rhombohedral AlPdTe2 in R3m by r2SCAN+rVV10 → unsigned quadrupole coupling constant (QCC) of Al 4.34 MHz, maximum aluminum nuclear quadrupole resonance (NQR) frequency 1.30 MHz
KBiO2 in C2/c, +3% biaxial strain in the (010) plane, other dimensions held by r2SCAN → static k value 16.5